Simulation summary

1. rutile cobalt(II) fluoride (100) with a fcc thorium(111) overlayer: r2SCAN+rVV10 (remark: this method failed a lab check: work of separation) work of separation W_sep 2.81 J/m²
2. AgScSe2 (space group P-3m1), temperature: 300, carriers: holes, doping: 19: r²SCAN maximum p-type thermoelectric figure of merit at 300 K (assumed κL) 0.17
3. Mg(VO)2(PO4)2 (space group C2/m): r2SCAN+U dNN(P–O) 1.52 Å, dNN(V–O) 1.61 Å, dNN(Mg–O) 2.07 Å
4. Mn7Pd9 (space group I4/mmm): GGA-PBEsol plasma frequency of the majority-spin carriers 2.2 eV, majority-spin density of states at the Fermi level 0.25 per eV per atom, EPC constant λ (majority spin) 0.19, majority-spin transport electron-phonon coupling constant 0.20, minority-spin plasma energy 2.0 eV, minority-spin density of states at the Fermi level 0.074 per eV per atom
5. BiRhO₃ (space group R3c): r²SCAN EFG Vzz (Bi) -6.60 ×10²¹ V/m², EFG asymmetry parameter η at the Bi site 0.00, modulus of the bismuth nuclear quadrupole coupling e²Qq/h 67.3 MHz, highest Bi NQR frequency 11.2 MHz, EFG Vzz (Rh) 0.49 ×10²¹ V/m², EFG asymmetry parameter η at the Rh site 0.00
6. Mg2Ta2Ir3 (space group R-3m): r²SCAN average imaginary part of the interband relative permittivity (800–2500 nm) 19
7. Ti₃SnO (space group Pm-3m): r²SCAN (remark: metallic, and in good metals electrons carry most of the heat) Pugh's ductility index (B/G) 1.80, vl 6.18 km/s, transverse wave speed cT 3.49 km/s, Debye-averaged speed of sound 3.88 km/s, characteristic Debye temperature Θ 470 K, minimum lattice thermal conductivity 1.2 W/(m K)
8. Mn3Fe2 (space group R-3m): r²SCAN modulus of rigidity 55.0 GPa, elastic modulus 139 GPa, Poisson's ratio 0.27, density ρ 6.80 g/cc, inverse volume compressibility 100 GPa, elastic anisotropy index Aᵁ 5.2
9. SrMg₂(AsO₄)₂ (space group P-1): r²SCAN inverse volume compressibility 56.5 GPa
10. NaTl₂InCl₆ (space group P2₁/c): r2SCAN+rVV10 shifted to the HSE06 gap lowest photon energy with direct absorption coefficient α_dir ≥ 1 μm⁻¹ 4.64 eV, computed absorption edge offset above Eg 0.44 eV, lowest photon energy with direct absorption coefficient α_dir ≥ 10 μm⁻¹ 5.61 eV, α at 589 nm (direct transitions only) 0.00 per μm, ideal PCE at 0.5 μm absorber thickness (direct transitions only) 0.0 %
11. VN (space group I4₁md): r²SCAN (remark: doubtful: the gap is so narrow that the bands may be crossed or inverted) computed minimum vertical band gap 0.186 eV
12. Na₃CoO₂ (space group P4₂/mnm), (1 0 0) surface, 13.9 Å film: GGA-PBEsol γ_surf 0.47 J/m²